* orthorhombic ordered Sn0.5Ge0.5 (space group #44): DFT-PBE unit cell volume 357.9 Å³, number of atoms in the cell 12, volume per atom 29.82 Å³
* tetragonal Ni2YSi2 (space group #139): PET-MAD-S 1.6 (machine-learned potential) cell volume (Z = 2) 147.8 Å³, volume per atom 14.78 Å³
* rhombohedral AlGa4BN6 (space group #146): MACE-MPA-0 (machine-learned potential) volume of the conventional unit cell (hexagonal axes) 372.5 Å³, number of atoms in the cell 36
* rhombohedral Ho5TeS4 (space group #166): r2SCAN+rVV10 cell volume V (hexagonal axes) 651.0 Å³, number of formula units Z 3
* orthorhombic CsB3O5 (space group #19): RPBE unit-cell volume (36 atoms) 562.3 Å³, volume per atom 15.62 Å³
* rhombohedral BeCs4As2 (space group #166): DFT-PBEsol unit cell volume (hexagonal axes, 21 atoms) 868.8 Å³
* orthorhombic InMoNbB2 (space group #59): r2SCAN+rVV10 unit cell volume 551.6 Å³, number of atoms in the cell 40
* hexagonal AlTl3 (space group #187): DFT-PBE unit cell volume 112.3 Å³, number of atoms in the cell 4
* tetragonal Lu2Ca2LiNaSi2O8F4 (space group #142): DFT-r2SCAN unit cell volume 1982 Å³, number of atoms in the cell 160
* triclinic BiTe2I4 (space group #2): PET-OMat-S+D3(BJ) (machine-learned potential) cell volume V (14 atoms) 583.2 Å³
* cubic Bi3In4N (space group #215): DFT-r2SCAN cell volume V 250.8 Å³, number of formula units Z 1
* monoclinic Sn2Cu3Ni3 (space group #6): PET-MAD-S 1.6 (machine-learned potential) unit cell volume 105.5 Å³, number of atoms in the cell 8
* cubic TiCu3LiTe4 (space group #215): WC volume of the conventional unit cell (9 atoms) 219.1 Å³
* hexagonal AuC6 (space group #191): r2SCAN+SOC (remark: doubtful: it relaxed to a cell whose proportions differ from the given one's by over 8%) volume of the conventional unit cell 94.48 Å³, number of formula units Z 1
* L12 YPt3 (space group Pm-3m): r2SCAN+rVV10 cell volume V (4 atoms) 67.84 Å³
* orthorhombic Pd3Zr2 (space group #63): DFT-r2SCAN volume of the conventional unit cell 355.8 Å³, number of formula units Z 4